| crystal | symmetry | method | result |
|---|---|---|---|
| TiBr2I | Ama2 | optPBE-vdW | cell volume (Z = 4) 514.0 Å³ |
| WSiC2 | P3m1 | r2SCAN meta-GGA | volume of the unit cell 92.09 Å³; number of atoms in the cell 8 |
| Sn4GeSi3 | Pm | DFT (PBE) | conventional cell volume 226.8 Å³; number of formula units Z 1 |
| BaZn2Si2 | I4/mmm | SevenNet-l3i5 (machine-learned potential) | unit cell volume 209.5 Å³; number of atoms in the cell 10 |
| TaV2Ru | F-43m | r2SCAN meta-GGA | volume of the unit cell 232.8 Å³; number of formula units Z 4 |
| BeHg3Te3S | R3m | HSE06 hybrid DFT | unit cell volume (hexagonal axes, Z = 3) 701.6 Å³ |
| RuW5N6 | I4/mmm | r2SCAN meta-GGA | unit cell volume 272.4 Å³; number of formula units Z 2 |
| Sc4Pt2AgZn | R-3m | r2SCAN meta-GGA | conventional cell volume (hexagonal axes) 438.5 Å³; number of atoms in the cell 24 |
| GaAl2BP4 | Pm | MACE-MPA-0 (machine-learned potential) | cell volume (16 atoms) 295.5 Å³ |
| OsSi4P4 | P1 | PET-OMAD-S (machine-learned potential) | conventional cell volume (Z = 1) 150.0 Å³ |
| KTi2S4 | P2_1/m | r2SCAN meta-GGA | unit cell volume (14 atoms) 324.1 Å³; volume per atom 23.15 Å³ |
| LiScP2Se6 | P-31c | HSEsol | unit cell volume (20 atoms) 483.0 Å³ |